According to r2SCAN, Ti8GeSb2 (space group C2/m) has a net μ_spin (SOC) of 1.01 μB per formula unit.